Calculations on the SnP3(01-12) surface (R-3m) (terminated by a half layer of Sn, with P beneath) with r²SCAN yield a WF of 4.25 eV.

Calculations on the (100) surface of WMo2Al (Ama2) (ending in half a plane of Mo over WMoAl) with r²SCAN yield a WF of 4.34 eV.

Calculations on the FeNiBe2(101) surface (P4/mmm) with r²SCAN yield a WF of 4.56 eV.

Calculations on the LaTi2Ga4(101) surface (I4/mmm) (slab thickness = 12.7 Å) with r²SCAN yield a WF of 4.39 eV.

With r²SCAN, we obtain for a (11-20) film of BaSr2Cu (about 9 Å thick (on the ordered crystal's own axes), with Ca for the outermost Ba) a WF of 2.66 eV.

With HSE06, we obtain for an atomically thin sheet of FeNiSe4 (C2/m) (1L) a WF of 5.09 eV.

Calculations on the FeV2Se4(20-1) surface (Cm) (Se-terminated, with Se and V beneath) with r²SCAN yield a WF of 5.15 eV.

With r²SCAN, we obtain for the NaCdBi(013) surface (Pnma) a WF of 3.91 eV.